When SiSeS (Ima2) is calculated with r²SCAN+rVV10, the cell volume is 315.2 Å³ and the number of formula units Z is 4.
When InRbH2 (Cmcm) is calculated with DFT (r2SCAN), the cell volume (16 atoms) is 380.5 Å³ and the volume per atom is 23.78 Å³.
We ran DFT (r2SCAN) on AgGeSiP3 (Cm) and found that its cell volume (Z = 2) is 241.6 Å³.
We ran r²SCAN+SOC on Cu3HgPd2 (P4/mmm) and found that its volume of the conventional unit cell (Z = 1) is 84.44 Å³ and its volume per atom is 14.07 Å³.